compound & symmetry & case & theory & remark & result \\
\hline
rhombohedral Ba2PdZn & R3m & - & r2SCAN+rVV10 & - & distance between the nearest palladium and zinc atoms 2.61 angstrom; distance between the nearest barium and palladium atoms 3.36 angstrom; distance between the nearest barium and zinc atoms 3.36 angstrom \\
cubic LiZrPdGa & P-43m & - & MACE-MPA-0 (machine-learned potential) & - & enthalpy of formation -0.49 eV/atom \\
tetragonal Cu2InAlTe4 & I-4 & - & strained cells' levels (r2SCAN, without spin-orbit coupling) & - & valence-band deformation potential 1.9 eV \\
amorphous Al0.8Si0.2O1.37N0.15/GaN insulator-semiconductor interface & - & - & r2SCAN with hybrid band edges & a learned potential made the glass & valence-edge offset (barrier for holes) 0.919 eV \\
tetragonal Cu6NbVSe8 & P-42m & - & hybrid DFT (HSE06) & - & calculated band gap in the presence of spin-orbit coupling 1.80 eV \\
orthorhombic GdCoGa2 & Cmmm & - & DFT (r2SCAN) & - & calculated E_g 0.00 eV \\
orthorhombic Y3Te4 & Pbam & - & r2SCAN+rVV10 & - & L* (CIELAB colour) 60; CIELAB red-green coordinate a* -5; yellowness (b*) -9; C*_ab 10 \\
rhombohedral Sr4Se3 & R-3m & - & DFT (r2SCAN) & - & transport spin polarisation P_t (negative for minority spin) 0.00 %; lowest Drude plasma frequency in any crystal direction 0.50 eV; ω_p (maximum over directions) 1.23 eV; resistivity × mean free path (ρλ) 131.7 10⁻¹⁶ Ω m²; ρ_0λ along the optimal transport axis 95.5 10⁻¹⁶ Ω m²; ρλ along the worst axis 547.1 10⁻¹⁶ Ω m² \\
Ge5Te6 & C2/m & neutral H interstitial, 33-atom cell & r2SCAN+rVV10 & - & near-Fermi-level density of states (DOS, window half-width ≈ 0.4 eV) 0.390 states/eV per atom \\
trigonal Gd2BiI2 & P-3m1 & - & r2SCAN+rVV10 & - & DOS at the Fermi level (SOC included) 0.42 per eV per atom \\
rhombohedral HfAu4Al2 & R-3m & - & DFT (r2SCAN) & - & Im ε_inter at ħω = 3 eV 10; Im ε_inter at ħω = 5 eV 6.2 \\
monoclinic ScGeF7 & P2_1/m & - & r2SCAN + spin-orbit coupling & - & VB spin splitting 0.00 meV; α (VB spin splitting) 0.00 eV Å; energy separation of the spin-split conduction bands 0.00 meV; conduction band spin splitting parameter α_c 0.00 eV Å \\
trigonal Hf2Se3S & P-3m1 & - & r2SCAN + spin-orbit coupling & The undoped crystal's own electrons and holes change the coefficient by 10 μV/K or more up to 10¹⁹ per cm³ at 900 K, and the second set's often at heavier doping and lower temperature too. Those values hang on the gap, and on giving electrons and holes the same relaxation time. r2SCAN usually makes a gap too narrow. HSE06 gives these bands a gap of 1.05 eV & undoped Seebeck coefficient at 600 K in the density-of-states scattering model 244 μV K⁻¹; undoped Seebeck coefficient at 900 K in the density-of-states scattering model 179 μV K⁻¹ \\
orthorhombic C2Cl4N3P & Cmcm & - & rVV10 & - & hole effective mass (harmonic mean over directions) 1.681 mₑ \\
orthorhombic Sc4SnSbO & Cmcm & - & DFT (r2SCAN) & - & L* (CIELAB colour) 70; CIELAB red-green coordinate a* -5; yellowness (b*) 5; C*_ab 7 \\
monoclinic Th2CoNi & P2_1/m & - & DFT (r2SCAN) & - & DOS at the Fermi level (SOC included) 0.65 per eV per atom \\
monoclinic CsNpSnSe3 & P2_1/m & - & r2SCAN+rVV10 & - & energy above the hull (EAH) 20 meV per atom; cohesive energy 4.22 eV/atom; calculated density 5.65 g/cm^3; formation energy with SOC -1.304 eV/atom \\
orthorhombic ScRhZnAu & Pmmm & - & hybrid DFT (HSE06) & doubtful: it includes the strain energy of another functional's geometry & enthalpy of formation -0.73 eV/atom \\
orthorhombic TaIrSe4 & Pmn2_1 & - & r2SCAN+rVV10 & - & energy above the hull (EAH) 0.0 meV per atom; cohesive energy 5.21 eV/atom; calculated density 8.70 g/cm^3; formation energy with SOC -0.743 eV/atom \\
trigonal Mg4SnSiO8 & P3m1 & - & SevenNet-l3i5+D3(BJ) (machine-learned potential) & - & bulk modulus B 109 GPa \\
orthorhombic AgTe5 & Cmcm & - & r2SCAN+rVV10 & - & 44 component of the elastic stiffness tensor in Voigt notation 9.8 GPa; 55 component of the elastic stiffness tensor in Voigt notation 9.0 GPa; 66 component of the elastic stiffness tensor in Voigt notation 9.0 GPa \\
tetragonal NbMoPd & P4/nmm & under biaxial strain of +2% in the (001) plane & CHGNet 0.3.0 (machine-learned potential) & - & volume 16.6 Å³ per atom \\
monoclinic NaAg3Cl2I2 & C2 & - & DFT (PBEsol) & - & hole effective mass (harmonic mean over directions) 0.752 mₑ; Hill shear modulus 3.06 GPa; isotropic Young's modulus in the Voigt–Reuss–Hill (VRH) scheme 8.66 GPa; Poisson's ratio (Hill) 0.414; v_L (polycrystal) 2.130 km/s \\
tetragonal LaGaSi & I4_1md & - & DFT (r2SCAN) & - & number of 4p electrons per gallium atom in filled states 2.1; occupied Ga 4p band centre relative to E_F -3.28 eV; number of 3p electrons per silicon atom in filled states 2.8; occupied Si 3p band centre relative to E_F -3.19 eV \\